Within r²SCAN, tetragonal AgGe4Pd3Y2 (P-4m2, #115) is found to have a permittivity at 633 nm (ε1) of -5.9 and a permittivity at 633 nm (ε2) of 13.
SrIrSn2 (P21/m) was studied in r²SCAN, where its permittivity at 633 nm (ε1) equals -3.2 and its permittivity at 633 nm (ε2) equals 13.
Y2PtCu (Pmc21) was studied in r²SCAN, where its permittivity at 633 nm (ε1) equals -5.0 and its permittivity at 633 nm (ε2) equals 12.
Within r²SCAN, tetragonal In2MgRh2 (P4/mbm, #127) is found to have a permittivity at 633 nm (ε1) of -1.9 and a permittivity at 633 nm (ε2) of 14.
Within r²SCAN, tetragonal Ir2MgSc3 (P4/mmm, #123) is found to have a permittivity at 633 nm (ε1) of -3.1 and a permittivity at 633 nm (ε2) of 14.
Within r²SCAN, CaRuIn5 (P4/mmm) is found to have a permittivity at 633 nm (ε1) of -4.2 and a permittivity at 633 nm (ε2) of 26.
tetragonal GaHf4Ru5 (P4/mmm, #123) was studied in r²SCAN, where its permittivity at 633 nm (ε1) equals 8.5 and its permittivity at 633 nm (ε2) equals 21.
orthorhombic In2Zr (Cmmm, #65) was studied in r²SCAN, where its permittivity at 633 nm (ε1) equals 5.7 and its permittivity at 633 nm (ε2) equals 25.
tetragonal AsMnPd6 (P4/mmm, #123) was studied in r²SCAN, where its permittivity at 633 nm (ε1) equals -1.6 and its permittivity at 633 nm (ε2) equals 30.
monoclinic GaS3Se2Y6 (C2/m, #12) was studied in r²SCAN, where its permittivity at 633 nm (ε1) equals 0.20 and its permittivity at 633 nm (ε2) equals 7.9.
Within r²SCAN, cubic CuFeGaTi (F-43m, #216) is found to have a permittivity at 633 nm (ε1) of 5.6 and a permittivity at 633 nm (ε2) of 15.
Within r²SCAN, Nb2CoAu (P4/mmm) is found to have a permittivity at 633 nm (ε1) of -3.9 and a permittivity at 633 nm (ε2) of 26.
Within r²SCAN, cubic BaIrP (P213, #198) is found to have a permittivity at 633 nm (ε1) of 10 and a permittivity at 633 nm (ε2) of 9.8.
Within r²SCAN, orthorhombic BaCaGe2Ni3 (Pmma, #51) is found to have a permittivity at 633 nm (ε1) of -1.9 and a permittivity at 633 nm (ε2) of 12.
cubic RhV15 (Pm-3m, #221) was studied in r²SCAN, where its permittivity at 633 nm (ε1) equals -0.49 and its permittivity at 633 nm (ε2) equals 24.
Within r²SCAN, hexagonal S6SiTa3 (P63/mcm, #193) is found to have a permittivity at 633 nm (ε1) of 16 and a permittivity at 633 nm (ε2) of 4.7.
Within r²SCAN, hexagonal AuHfZn (P63/mmc, #194) is found to have a permittivity at 633 nm (ε1) of -2.3 and a permittivity at 633 nm (ε2) of 22.
Within r²SCAN, orthorhombic GaLa2Ni3 (Fmmm, #69) is found to have a permittivity at 633 nm (ε1) of -6.9 and a permittivity at 633 nm (ε2) of 22.
Within r²SCAN, tetragonal B2CoNbNi (I-4m2, #119) is found to have a permittivity at 633 nm (ε1) of -4.8 and a permittivity at 633 nm (ε2) of 25.
W3Mo (P2/m) was studied in r²SCAN, where its permittivity at 633 nm (ε1) equals 5.6 and its permittivity at 633 nm (ε2) equals 28.
Within r2SCAN+rVV10, La4IrAsSe2 (P2/m) is found to have a permittivity at 633 nm (ε1) of 11 and a permittivity at 633 nm (ε2) of 3.4.
Within r²SCAN, cubic Be13Mg (Fm-3c, #226) is found to have a permittivity at 633 nm (ε1) of 11 and a permittivity at 633 nm (ε2) of 33.
Within r²SCAN, Y4PtPS2 (P2/m) is found to have a permittivity at 633 nm (ε1) of 3.7 and a permittivity at 633 nm (ε2) of 3.6.
hexagonal C2SbSc4Si (P-6m2, #187) was studied in r²SCAN, where its permittivity at 633 nm (ε1) equals -1.4 and its permittivity at 633 nm (ε2) equals 16.
Within r²SCAN, Cu5SiSb (P4/mmm) is found to have a permittivity at 633 nm (ε1) of 4.5 and a permittivity at 633 nm (ε2) of 8.8.
orthorhombic CaGa2PdSi (Cmcm, #63) was studied in r²SCAN, where its permittivity at 633 nm (ε1) equals -1.1 and its permittivity at 633 nm (ε2) equals 19.
trigonal CaGe2LaMg2 (P-3m1, #164) was studied in r²SCAN, where its permittivity at 633 nm (ε1) equals 7.8 and its permittivity at 633 nm (ε2) equals 16.
tetragonal CuTa2 (I4/mcm, #140) was studied in r²SCAN, where its permittivity at 633 nm (ε1) equals -2.9 and its permittivity at 633 nm (ε2) equals 27.
V3WMo4 (P4/mmm) was studied in r²SCAN, where its permittivity at 633 nm (ε1) equals -1.8 and its permittivity at 633 nm (ε2) equals 26.
Within r²SCAN, FePdPt2 (P4/mmm) is found to have a permittivity at 633 nm (ε1) of -16 and a permittivity at 633 nm (ε2) of 26.
tetragonal AuHf2Rh2 (P4/mbm, #127) was studied in r²SCAN, where its permittivity at 633 nm (ε1) equals 1.7 and its permittivity at 633 nm (ε2) equals 17.
Within r2SCAN+rVV10, La2SnSe5 (Pbam) is found to have a permittivity at 633 nm (ε1) of 11 and a permittivity at 633 nm (ε2) of 5.7.